According to r2SCAN + SOC, holes in orthorhombic ZnBeTe₂ (Pmn2₁) has a Seebeck coefficient at 900 K (doping 1e+18 per cm³) of 602 μV/K, a Seebeck coefficient at 900 K (doping 1e+19 per cm³) of 406 μV/K, a Seebeck coefficient at 900 K (doping 1e+20 per cm³) of 220 μV/K and a Seebeck coefficient at 900 K (doping 1e+21 per cm³) of 77 μV/K.

According to r2SCAN + SOC, conduction electrons in monoclinic SrMo₂O₄(AsO₄)₂ (P2₁/c) has a Seebeck coefficient at 900 K (doping 1e+18 per cm³) of -806 μV/K, a Seebeck coefficient at 900 K (doping 1e+19 per cm³) of -608 μV/K, a Seebeck coefficient at 900 K (doping 1e+20 per cm³) of -409 μV/K and a Seebeck coefficient at 900 K (doping 1e+21 per cm³) of -213 μV/K.

At the r2SCAN + SOC level, conduction electrons in trigonal BaMg₂FeH₈ (P3̄m1) shows a Seebeck coefficient at 900 K (doping 1e+18 per cm³) of -701 μV/K, a Seebeck coefficient at 900 K (doping 1e+19 per cm³) of -503 μV/K, a Seebeck coefficient at 900 K (doping 1e+20 per cm³) of -306 μV/K and a Seebeck coefficient at 900 K (doping 1e+21 per cm³) of -127 μV/K.

According to r2SCAN + SOC, holes in orthorhombic Sn₂O(CN₂) (Pccn) has a Seebeck coefficient at 900 K (doping 1e+18 per cm³) of 588 μV/K, a Seebeck coefficient at 900 K (doping 1e+19 per cm³) of 391 μV/K, a Seebeck coefficient at 900 K (doping 1e+20 per cm³) of 202 μV/K and a Seebeck coefficient at 900 K (doping 1e+21 per cm³) of 70 μV/K.

At the HSE06 + SOC level, conduction electrons in orthorhombic InTaO₄ (Cmmm) shows a Seebeck coefficient at 900 K (doping 1e+18 per cm³) of -631 μV/K, a Seebeck coefficient at 900 K (doping 1e+19 per cm³) of -434 μV/K, a Seebeck coefficient at 900 K (doping 1e+20 per cm³) of -246 μV/K and a Seebeck coefficient at 900 K (doping 1e+21 per cm³) of -113 μV/K.

According to r2SCAN + SOC, holes in Sr2SnO4 (Cmce) (remark: The holes are so heavy that they may hop rather than move in bands, which the calculation assumes) has a Seebeck coefficient at 900 K (doping 1e+18 per cm³) of 897 μV/K, a Seebeck coefficient at 900 K (doping 1e+19 per cm³) of 698 μV/K, a Seebeck coefficient at 900 K (doping 1e+20 per cm³) of 500 μV/K and a Seebeck coefficient at 900 K (doping 1e+21 per cm³) of 303 μV/K.

At the HSE06 + SOC level, holes in monoclinic Sr₂B₂O₅ (P2₁/c) shows a Seebeck coefficient at 900 K (doping 1e+18 per cm³) of 782 μV/K, a Seebeck coefficient at 900 K (doping 1e+19 per cm³) of 584 μV/K, a Seebeck coefficient at 900 K (doping 1e+20 per cm³) of 385 μV/K and a Seebeck coefficient at 900 K (doping 1e+21 per cm³) of 186 μV/K.

At the HSE06 + SOC level, holes in tetragonal GaNbO₄ (I4̄) (remark: The holes are so heavy that they may hop rather than move in bands, which the calculation assumes) shows a Seebeck coefficient at 900 K (doping 1e+18 per cm³) of 902 μV/K, a Seebeck coefficient at 900 K (doping 1e+19 per cm³) of 703 μV/K, a Seebeck coefficient at 900 K (doping 1e+20 per cm³) of 505 μV/K and a Seebeck coefficient at 900 K (doping 1e+21 per cm³) of 305 μV/K.

At the r2SCAN + SOC level, electrons in TiRhAs (Pnma) (remark: The undoped crystal's own electrons and holes change the coefficient by 10 μV/K or more up to 10²⁰ per cm³ at 300 K, up to 10²¹ at 600 K and up to 10²¹ at 900 K, and the second set's often at heavier doping and lower temperature too. Those values, of which some even have their sign reversed, hang on the overlap, and on giving electrons and holes the same relaxation time. r2SCAN can close a real gap. HSE06 gives these bands no gap) shows a Seebeck coefficient at 900 K (doping 1e+18 per cm³) of 14 μV/K, a Seebeck coefficient at 900 K (doping 1e+19 per cm³) of 14 μV/K, a Seebeck coefficient at 900 K (doping 1e+20 per cm³) of 9 μV/K and a Seebeck coefficient at 900 K (doping 1e+21 per cm³) of -26 μV/K.

According to r2SCAN + SOC, holes in Mg5Te4S (I-4m2) has a Seebeck coefficient at 900 K (doping 1e+18 per cm³) of 708 μV/K, a Seebeck coefficient at 900 K (doping 1e+19 per cm³) of 510 μV/K, a Seebeck coefficient at 900 K (doping 1e+20 per cm³) of 318 μV/K and a Seebeck coefficient at 900 K (doping 1e+21 per cm³) of 152 μV/K.

At the r2SCAN + SOC level, conduction electrons in cristobalite-type PON (I2₁2₁2₁) shows a Seebeck coefficient at 900 K (doping 1e+18 per cm³) of -699 μV/K, a Seebeck coefficient at 900 K (doping 1e+19 per cm³) of -501 μV/K, a Seebeck coefficient at 900 K (doping 1e+20 per cm³) of -310 μV/K and a Seebeck coefficient at 900 K (doping 1e+21 per cm³) of -145 μV/K.

According to r2SCAN + SOC, conduction electrons in tetragonal Ba₂ZrTiN₄ (P4mm) (remark: The undoped crystal's own electrons and holes change the coefficient by 10 μV/K or more up to 10¹⁸ per cm³ at 900 K, and the second set's often at heavier doping and lower temperature too. Those values hang on the gap, and on giving electrons and holes the same relaxation time. r2SCAN usually makes a gap too narrow. HSE06 gives these bands a gap of 1.86 eV) has a Seebeck coefficient at 900 K (doping 1e+18 per cm³) of -548 μV/K, a Seebeck coefficient at 900 K (doping 1e+19 per cm³) of -362 μV/K and a Seebeck coefficient at 900 K (doping 1e+20 per cm³) of -166 μV/K.